DFT results

When norbergite-type Fe3BO6 is calculated with r2SCAN+U and HSE06, the high-frequency dielectric constant is 5.00, the ionic part of the relative permittivity is 11.1, the refractive index n is 2.24, the birefringence is 0.100, the sub-bandgap reflectance is 0.146 and the αel is 13.1 Å³ per formula unit.